Simulation summary

NaCaAlH6 [F-43m] | LDA (VWN) | hole mass (harmonic mean over directions): 0.491 m_e
monoclinic NbMg₂N₃ [C2/c], nitrogen vacancy defect, site 8f at 0.16 0.43 0.07, in the growth that favours it most | r2SCAN with HSE06 band edges (remark: further charges may be stable) | formation energy with Fermi level at valence band top (charge +3): -1.71 eV | formation energy with Fermi level at valence band top (charge +2): -1.36 eV | formation energy with Fermi level at valence band top (charge +1): -0.43 eV
monoclinic Pb₂Zn₃P₂O₁₄Te₂ [P2₁/c] | hybrid DFT (HSE06) | calculated band gap: 4.24 eV
tetragonal Al₂TeSe₄ [I4/m], at 300 K | r2SCAN+rVV10 | frequency below which heat is carried in 100 nm grains (50%): 57 cm-1 | frequency below which heat is carried in 100 nm grains (90%): 157 cm-1
rhombohedral Bi₂HfBa [R-3m], +2% biaxial strain in the (0001) plane, other dimensions held | hybrid DFT (HSE06) | density of states within about 0.2 eV of the Fermi level: 0.145 states/eV per atom | energy relative to the unstrained cell: 8.628 meV/atom | mean in-plane stress, positive in tension: 1.946 GPa
amorphous aluminum-oxygen (40 at.% Al and 60 at.% O), fluorine replacing oxygen, mean over sites | hybrid DFT (HSE06) (remark: this method failed its lab check; a learned potential made the glass; only 1 of 6 sites gave a value) | effective correlation energy U (charge 0): -1.26 eV
tetragonal Co₂GdB₂C [I4/mmm] | DFT (r2SCAN) | mean Bader charge (Gd): 1.73 e | mean Bader charge (Co): -0.02 e | mean Bader charge (B): 0.35 e | mean Bader charge (C): -2.39 e
CdSe [P63mc] | r2SCAN with spin–orbit coupling (remark: The undoped crystal's own electrons and holes change the coefficient by 10 μV/K or more up to 10¹⁸ per cm³ at 900 K, and the second set's often at heavier doping and lower temperature too. Those values hang on the gap, and on giving electrons and holes the same relaxation time. r2SCAN usually makes a gap too narrow. HSE06 gives these bands a gap of 1.43 eV) | undoped Seebeck coefficient with scattering by density of states (600 K): -820 μV/K | undoped Seebeck coefficient with scattering by density of states (900 K): -539 μV/K
amorphous SnO2, interstitial Mg, mean over sites, Fermi level at the valence band's top, against hcp Mg | DFT (r2SCAN) (remark: the same calculation in HSE06 failed its lab check; a learned potential made the glass; only 2 of 6 sites gave a value) | formation energy (charge +1): -5.02 eV
Zn2SiO4 [I-42d], Na substituting for Si, 1 in 6 | LC-ωPBE (remark: doubtful) | calculated widest gap near the Fermi level: 3.569 eV [experiment: undoped Zn2SiO4 (willemite, R-3): band gap = 5.4 eV]
monoclinic V₂MnAgO₇ [C2] | r2SCAN+U and HSE06 (remark: signs depend on the cell's orientation) | piezoelectric stress coefficient (e34): 0.93 C/m² | piezoelectric stress coefficient (e36): 1.03 C/m²
tetragonal Sn₂HgMgAs₄ [I-4], holes in the valence band | HSE06 with spin–orbit coupling | highest power factor over relaxation time (with a coefficient of at least 100 microvolt per K, 300 K): 6.1 ×10¹⁰ W/(m K² s) | highest power factor over relaxation time (with a coefficient of at least 100 microvolt per K, 600 K): 27 ×10¹⁰ W/(m K² s)
Ag3In2GaSe6 [C2] | r2SCAN+rVV10 | mean Bader basin volume (Ag): 23.7 Å³ | mean Bader basin volume (In): 21.0 Å³ | mean Bader basin volume (Ga): 14.8 Å³ | mean Bader basin volume (Se): 31.7 Å³
melilite-type ZnSr₂Si₂O₇, oxygen vacancy defect, site 4e at 0.36 0.86 0.74 | r2SCAN with HSE06 band edges (remark: further charges may be stable) | emission width at 300 K (electron capture at charge +1): 0.77 eV
CaZr₀.₇₅Ti₀.₂₅O₃/LaAl₀.₇₅In₀.₂₅O₃ interface, (001) orientation, at the in-plane lattice constant of LaAl₀.₇₅In₀.₂₅O₃ | a dielectric-dependent hybrid with spin–orbit coupling (remark: this method failed a lab check: barrier for electrons) | electron barrier from the first layer into the second: 1.262 eV
monoclinic PbSnCu₄Te₆ [Cm] | hybrid DFT (HSE06) | volume: 29.4 Å³ per atom
Im-3m K(100) on R-3m KYS2(10-14) | r2SCAN+rVV10 (remark: this method failed a lab check: work of separation) | work of separation: 0.240 J/m²
tetragonal GaMoHf₄ [P4/mcc] | hybrid DFT (HSE06) | formation energy: -0.13 eV per atom
orthorhombic AlZnON [Pmc2₁], nickel replacing zinc, in equilibrium with the phases into which the crystal would decompose | r2SCAN with HSE06 band edges (remark: further charges may be stable) | formation energy with Fermi level at valence band top (charge +2): 2.62 eV | formation energy with Fermi level at valence band top (charge +1): 1.67 eV | formation energy with Fermi level at valence band top (charge 0): 2.66 eV | formation energy with Fermi level at valence band top (charge -1): 5.72 eV | formation energy with Fermi level at valence band top (charge -2): 9.86 eV
SrNi3 [R-3m] | DFT (r2SCAN) | mean Bader charge (Sr): 1.33 e | mean Bader charge (Ni): -0.44 e
brookite TiO₂, -1.6% uniaxial strain along [001] | DFT-PBEsol | calculated band gap: 2.33 eV [experiment: unstrained TiO2 (brookite, Pbca): band gap = 3.0 eV]
tetragonal BiLa₄Sb₂ [I-42d] | r2SCAN+rVV10 | field gradient Vzz (La): -4.66 ×10²¹ V/m² | field gradient's asymmetry (La): 0.32 | quadrupole coupling size (La): 23.2 MHz | highest NQR line (La): 4.92 MHz | field gradient Vzz (Bi): 13.7 ×10²¹ V/m² | field gradient's asymmetry (Bi): 0.00
orthorhombic ZnIr₂Ta [Pmmm] | DFT (r2SCAN) | plasma frequency: 6.00 eV | rms Fermi velocity: 7.07 ×10⁵ m/s | resistivity times mean free path: 10.2 ×10⁻¹⁶ Ω m² | lowest plasma frequency: 3.08 eV | highest plasma frequency: 7.20 eV | resistivity times mean free path along best axis: 6.50 ×10⁻¹⁶ Ω m²
tetragonal YLa₂O₂ [I4/mmm] | MACE-MPA-0 (machine-learned potential) | shear modulus (Hill average): 18.79 GPa | Young's modulus (Hill average): 47.37 GPa | elastic constant C11: 73.87 GPa | elastic constant C12: 8.59 GPa | elastic constant C13: 15.48 GPa | elastic constant C33: 70.37 GPa
orthorhombic SnMnO₄ [Cmmm], at 600 K | r2SCAN+U | lattice thermal conductivity (a): 16 W/(m K) | lattice thermal conductivity (b): 11 W/(m K) | lattice thermal conductivity (c): 24 W/(m K)
orthorhombic Zn₂Na₂Si₂O₇ [Ama2] | DFT (r2SCAN) | elastic constant (C11): 174 GPa | elastic constant (C12): 33.5 GPa | elastic constant (C13): 36.8 GPa | elastic constant (C22): 97.9 GPa | elastic constant (C23): 42.4 GPa | elastic constant (C33): 156 GPa
amorphous Fe86B14 | DFT (r2SCAN) (remark: a learned potential made the glass) | density: 7.448 g/cm³ | mean coordination: 12.38 | mean bond length: 2.507 Å | formation energy: 0.069 eV/atom
tetragonal CuNa₂CsO₂ [I4/mmm] | DFT (r2SCAN) | formation energy: -1.21 eV per atom
TaTe₄(100)/rhombohedral InSe(0001) | r2SCAN+rVV10 | shortest distance across: 3.57 Å | interface dipole: -0.09 eV
orthorhombic HfZnSr₂S₅ [Cmc2₁], holes in the valence band | HSE06 with spin–orbit coupling | Seebeck coefficient at 600 K (doping 1e+18 per cm³): 616 μV/K | Seebeck coefficient at 600 K (doping 1e+19 per cm³): 420 μV/K | Seebeck coefficient at 600 K (doping 1e+20 per cm³): 235 μV/K | Seebeck coefficient at 600 K (doping 1e+21 per cm³): 88 μV/K
Mo2P3 [C2/m] | r2SCAN-L (remark: doubtful: it includes the strain energy of another functional's geometry) | formation energy: -0.49 eV per atom
Sr2IrTaO6 [C2/m] | DFT (r2SCAN) | electron Frohlich coupling: 1.60 | electron polaron binding: 99 meV | mean longitudinal polar phonon: 61 meV